Simulation summary

Formula	Symmetry	Method	Remark	Result
SnO (stannous oxide)	No. 225	PBEsol+U	-	volume of the conventional unit cell 130.0 Å³; number of formula units Z 4; volume per atom 16.25 Å³
Zr26Pd21Cu5Sn26	No. 146	DFT (r2SCAN)	-	volume of the conventional unit cell (hexagonal axes) 4949 Å³; number of formula units Z 3
Dy4RhNi6Sn6	No. 229	DFT (PBE)	-	volume of the conventional unit cell (34 atoms) 642.9 Å³
RaBaFeMoO6	F-43m	r²SCAN+U	-	volume of the conventional unit cell 551.2 Å³; number of atoms in the cell 40
In4SbAs3Ge4S4	No. 160	DFT (PBEsol)	-	volume of the conventional unit cell (hexagonal axes) 1212 Å³; number of formula units Z 3
Cu2Ag	No. 164	r²SCAN+SOC	-	volume of the conventional unit cell (Z = 2) 80.87 Å³; volume per atom 13.48 Å³
TiTa2C2	No. 15	DFT (r2SCAN)	-	volume of the conventional unit cell 253.4 Å³; number of atoms in the cell 20
Zr2VC	No. 194	DFT (PBEsol)	-	volume of the conventional unit cell (8 atoms) 127.3 Å³
Li2BaCaH6	No. 123	r²SCAN+rVV10	-	volume of the conventional unit cell 110.0 Å³; number of formula units Z 1
CsTlF4	P4/mmm	DFT (r2SCAN)	-	volume of the conventional unit cell 129.7 Å³; number of atoms in the cell 6; volume per atom 21.62 Å³
InAlBSb3	P3m1	DFT (LDA)	-	volume of the conventional unit cell (6 atoms) 158.0 Å³; volume per atom 26.33 Å³
Nb2N3	No. 62	DFT (r2SCAN)	-	volume of the conventional unit cell 199.8 Å³; number of atoms in the cell 20
ordered Mg0.5Cd0.5SiP2	No. 82	DFT (r2SCAN)	-	volume of the conventional unit cell (16 atoms) 336.7 Å³
InAl3Sb3As	P3m1	MS-B86bl	-	volume of the conventional unit cell 236.7 Å³; number of formula units Z 1; volume per atom 29.59 Å³
CaTbMg2	No. 225	DFT (PBE)	-	volume of the conventional unit cell (16 atoms) 466.6 Å³
ordered MgCd0.5Zn0.5TeO	No. 6	SevenNet-0 (machine-learned potential)	doubtful: it relaxed to a cell whose proportions differ from the given one's by over 8%	volume of the conventional unit cell 174.0 Å³; number of atoms in the cell 8